DFT results

| Compound | Symmetry | Case | Theory | Remark | Result |
|---|---|---|---|---|---|
| Rb3KVCl6 | R-3c | - | r²SCAN+U+rVV10 shifted to the HSE06 gap | - | lowest photon energy with direct absorption coefficient α_dir ≥ 1 μm⁻¹ 4.31 eV; computed absorption edge offset above Eg 0.07 eV; lowest photon energy with direct absorption coefficient α_dir ≥ 10 μm⁻¹ 6.59 eV; 589 nm absorption coefficient due to k-conserving transitions 0.00 per μm; ideal solar cell efficiency for a 0.5 μm thick absorber with direct absorption only 0.0 % |
| Sc2MgZn3 | P4/mmm | - | r2SCAN | - | σ_abs/V for a small spherical nanoparticle in water at λ = 400–700 nm 18 μm²/μm³; σ_abs/V for a small spherical nanoparticle in water at λ = 700–1350 nm 4.5 μm²/μm³ |
| Bi2MgMnO6 | R3 | - | r²SCAN+U and HSE06 | - | centre of the most intense infrared absorption band 332 cm-1; intensity of the strongest IR band 1884 km/mol; total infrared absorption intensity 10270 km/mol; frequency of the highest polar LO mode 684 cm-1 |
| Sr2Bi3 | Pnna | neutral interstitial oxygen, 40-atom cell | LDA | - | average DOS within approximately ±0.4 eV of the Fermi level 0.360 states/eV per atom |
| LaFe2AsN | Cmcm | (112) surface, ending in FeAs over Fe | r2SCAN | - | local magnetic moment of the topmost Fe atoms 2.41 μ_B |
| tetragonal Zn2TiO4 | - | titanium monovacancy | HSE06 | further charges may be stable | (−/2−) charge transition level above the VBM 1.80 eV; (−/2−) charge transition level below the CBM 2.36 eV; (2−/4−) charge transition level above the VBM 2.14 eV; (2−/4−) charge transition level below the CBM 2.02 eV |
| Mg3CrN4 | Pmn21 | carbon dopant on a nitrogen site (site 2 of 3), 1 in 16 | PBEsol | - | net spin magnetization integrated over the cell 1 μ_B; largest atomic spin magnetic moment 0.302 μ_B |
| CaUP2 | R-3m | - | r2SCAN | - | R at λ = 450 nm 37 %; R at λ = 550 nm 33 %; R at λ = 633 nm 39 %; R at λ = 650 nm 40 % |
| MgAlInSnO6 | R3 | - | r²SCAN+rVV10 | - | computed minimum direct band gap 3.480 eV |
| ZrNiRhZn | I-4m2 | - | r2SCAN | - | real permittivity ε′ at 633 nm 1.7; imaginary relative permittivity (2nk) at 633 nm 20 |
| Cu3Mn(SeO3)4 | P-1 | - | r²SCAN+U | - | computed V(∂Eg^dir/∂V) 1.25 eV; d(log moment)/d(log volume) 0.12; bulk modulus B 62.7 GPa |
| PbCd2SSe2 | P-3m1 | - | PET-MAD-S 1.6 (machine-learned potential) | - | GH 26.25 GPa; VRH Young's modulus 69.11 GPa; elastic stiffness constant C11 93.82 GPa; elastic stiffness constant C12 46.44 GPa; elastic stiffness constant C13 46.61 GPa; elastic stiffness constant C33 97.26 GPa |